DFT results

vdW-DF-cx gives zeta-V<sub>4</sub>C<sub>3</sub> a unit cell volume (hexagonal axes) of 202.5 Å³ and a number of atoms in the cell of 21.
rev-vdW-DF2 predicts that orthorhombic Mg<sub>2</sub>PSb<sub>3</sub> [No. 36] has a unit cell volume of 752.6 Å³ and a number of formula units Z of 4.
r2SCAN+U gives RbCr2F6 [P21/c] a unit cell volume (36 atoms) of 523.8 Å³.
GFN1-xTB (tight binding) predicts that monoclinic PtSnZr<sub>2</sub>S<sub>8</sub> [No. 12] has a unit cell volume (24 atoms) of 486.0 Å³ and a volume per atom of 20.25 Å³.
PET-MAD-S 1.6+D3(BJ) (machine-learned potential) predicts that SnPtS4 [P2/m] has a unit cell volume of 124.3 Å³ and a number of atoms in the cell of 6.
PBEsol predicts that tetragonal W<sub>2</sub>VSi<sub>6</sub> [No. 139] has a unit cell volume of 235.5 Å³ and a number of formula units Z of 2.
r²SCAN predicts that cubic MnUSr<sub>2</sub>O<sub>6</sub> [No. 225] has a unit cell volume of 552.9 Å³, a number of atoms in the cell of 40 and a volume per atom of 13.82 Å³.
SCAN+rVV10 predicts that orthorhombic Al<sub>5</sub>N<sub>2</sub>P<sub>3</sub> [No. 44] has a unit cell volume of 312.3 Å³ and a number of formula units Z of 2.
r²SCAN predicts that orthorhombic Al<sub>2</sub>In<sub>2</sub>Zn<sub>3</sub>CdAs<sub>4</sub>S<sub>4</sub> [No. 35] has a unit cell volume of 742.1 Å³, a number of formula units Z of 2 and a volume per atom of 23.19 Å³.
PBEsol predicts that orthorhombic Bi<sub>2</sub>La [No. 62] has a unit cell volume (12 atoms) of 370.1 Å³ and a volume per atom of 30.85 Å³.
AM05 gives rutile tin(IV) oxide a unit cell volume of 73.46 Å³ and a number of formula units Z of 2.
r2SCAN+rVV10 predicts that ZrTaV2Se6 [P21/m] has a unit cell volume of 427.2 Å³ and a number of formula units Z of 2.
PBEsol predicts that rhombohedral Al<sub>2</sub>PSb [No. 160] has a unit cell volume (hexagonal axes) of 295.5 Å³ and a number of formula units Z of 3.
r²SCAN predicts that NbW5Mo6 [Immm] has a unit cell volume of 381.6 Å³, a number of formula units Z of 2 and a volume per atom of 15.90 Å³.
r2SCAN+rVV10 gives orthorhombic UYLiSe<sub>4</sub> [No. 74] a unit cell volume (Z = 4) of 791.6 Å³ and a volume per atom of 28.27 Å³.
r2SCAN+U predicts that tetragonal VKCl<sub>2</sub>F [No. 123] has a unit cell volume of 104.5 Å³, a number of atoms in the cell of 5 and a volume per atom of 20.90 Å³.
LDA gives cubic NiNbSi [No. 216] a unit cell volume of 172.6 Å³ and a number of formula units Z of 4.
HSE06 predicts that cubic In<sub>2</sub>CoPd [No. 225] has a unit cell volume (16 atoms) of 273.9 Å³.
PBEsol gives hexagonal Ba<sub>6</sub>LiNaN<sub>2</sub> [No. 187] a unit cell volume of 404.0 Å³, a number of formula units Z of 1 and a volume per atom of 40.40 Å³.
HSE06 gives rhombohedral calcium fluosilicate [No. 148] a unit cell volume (hexagonal axes) of 364.1 Å³ and a number of atoms in the cell of 24.
LDA gives hexagonal carborundum [No. 194] a unit cell volume of 32.68 Å³, a number of formula units Z of 2 and a volume per atom of 8.169 Å³.
PET-OMat-S (machine-learned potential) predicts that tetragonal YLa<sub>2</sub>Sb<sub>2</sub> [No. 127] has a unit cell volume of 316.7 Å³ and a number of atoms in the cell of 10.
PBEsol predicts that orthorhombic FeSbS [No. 31] has a unit cell volume (6 atoms) of 97.54 Å³.
r2SCAN+rVV10 predicts that cubic perovskite MoBaO<sub>3</sub> has a unit cell volume of 66.05 Å³ and a number of atoms in the cell of 5.
HSE06 gives Ba2Ag2S2Se [C2/m] a unit cell volume (Z = 2) of 406.5 Å³.
PBEsol gives cubic In<sub>4</sub>Pt<sub>4</sub>Cd<sub>3</sub>Mg [No. 215] a unit cell volume of 254.4 Å³ and a number of formula units Z of 1.
r²SCAN gives Ga2PSb [P-4m2] a unit cell volume of 97.25 Å³ and a number of formula units Z of 1.
r2SCAN+rVV10 predicts that hexagonal Ba<sub>10</sub>Ge<sub>7</sub>O<sub>3</sub> [No. 187] has a unit cell volume (20 atoms) of 604.4 Å³.
PBE predicts that Fe4B3 [C2/c] has a unit cell volume of 239.4 Å³ and a number of atoms in the cell of 28.
HSE06 predicts that rhombohedral Sn<sub>2</sub>Pt<sub>3</sub>Se<sub>6</sub> [No. 160] has a unit cell volume (hexagonal axes, Z = 3) of 927.0 Å³ and a volume per atom of 28.09 Å³.
PBE predicts that orthorhombic IrVSb [No. 61] has a unit cell volume of 433.2 Å³ and a number of atoms in the cell of 24.
LDA gives tetragonal hafnium silicon selenide [No. 129] a unit cell volume of 103.1 Å³ and a number of atoms in the cell of 6.